1. Cu2Pd9Rh (P4/mmm): r2SCAN meta-GGA convex hull distance ΔE_hull 29 meV per atom, cohesive energy of the solid 4.19 eV atom⁻¹, N(E_F) 1.04 per eV per atom, band value of the electronic specific heat coefficient 29.5 mJ/(mol K²), ρ 11.45 g cm⁻³
2. Fe4Pd15Sn (P4/mmm): r2SCAN meta-GGA convex hull distance ΔE_hull 10 meV per atom, cohesive energy of the solid 4.39 eV atom⁻¹, N(E_F) 0.41 per eV per atom, band value of the electronic specific heat coefficient 19.4 mJ/(mol K²), ρ 10.93 g cm⁻³, formation energy with SOC -0.213 eV atom⁻¹